r2SCAN + spin-orbit coupling gives electrons in Y3CuGeSe7 (P63) a Seebeck coefficient (1e+18 cm⁻³ doping, 600 K) of -566 μV K⁻¹, a Seebeck coefficient (1e+19 cm⁻³ doping, 600 K) of -369 μV K⁻¹, a Seebeck coefficient (1e+20 cm⁻³ doping, 600 K) of -186 μV K⁻¹ and a Seebeck coefficient (1e+21 cm⁻³ doping, 600 K) of -48 μV K⁻¹.
r2SCAN + spin-orbit coupling predicts that holes in Sc(H2PO4)3 (R3c) (remark: The holes are so heavy that they may hop rather than move in bands, which the calculation assumes) has a Seebeck coefficient (1e+18 cm⁻³ doping, 600 K) of 772 μV K⁻¹, a Seebeck coefficient (1e+19 cm⁻³ doping, 600 K) of 574 μV K⁻¹, a Seebeck coefficient (1e+20 cm⁻³ doping, 600 K) of 376 μV K⁻¹ and a Seebeck coefficient (1e+21 cm⁻³ doping, 600 K) of 178 μV K⁻¹.
HSE06 + spin-orbit coupling predicts that holes in Sr<sub>2</sub>SiSe<sub>2</sub>S<sub>2</sub> (P2<sub>1</sub>/m) has a Seebeck coefficient (1e+18 cm⁻³ doping, 600 K) of 575 μV K⁻¹, a Seebeck coefficient (1e+19 cm⁻³ doping, 600 K) of 378 μV K⁻¹, a Seebeck coefficient (1e+20 cm⁻³ doping, 600 K) of 194 μV K⁻¹ and a Seebeck coefficient (1e+21 cm⁻³ doping, 600 K) of 57 μV K⁻¹.
r2SCAN + spin-orbit coupling gives mobile electrons in WMg<sub>3</sub>N<sub>4</sub> (Pmn2<sub>1</sub>) a Seebeck coefficient (1e+18 cm⁻³ doping, 600 K) of -815 μV K⁻¹, a Seebeck coefficient (1e+19 cm⁻³ doping, 600 K) of -616 μV K⁻¹, a Seebeck coefficient (1e+20 cm⁻³ doping, 600 K) of -419 μV K⁻¹ and a Seebeck coefficient (1e+21 cm⁻³ doping, 600 K) of -224 μV K⁻¹.